DFT (r2SCAN) run on GdCo9Si4 (space group #140) finished: resistivity–mean free path product along the worst axis = 30.7 ×10⁻¹⁶ Ω m², spin polarisation of the current = 96 %
DFT (r2SCAN) run on Y3Rh2PtZn3 (space group #189) (remark: metallic, and in good metals electrons carry most of the heat) finished: K/μ = 3.25, v_l = 4.28 km/s, transverse speed of sound = 2.00 km/s, average sound velocity = 2.25 km/s, Debye temperature θ_D = 251 K, theoretical minimum κ_L = 0.65 W/mK
DFT (r2SCAN) run on InSbO4 (space group #65), 600 K finished: median group velocity of heat-carrying phonons along the direction of lowest thermal conductivity = 2.6 km/s, median phonon lifetime (heat-carrying modes, minimum-κ direction) = 5.2 ps
r²SCAN with HSE06 band edges run on MgTiIrAl (space group #216), C-for-Al substitution (remark: further charges may be stable) finished: acceptor ionization energy (0/-) = 0.01 eV, trap depth E_c − E_t (0/-) = 1.61 eV, trap level E_t − E_v (-/3-) = 0.22 eV, trap depth E_c − E_t (-/3-) = 1.40 eV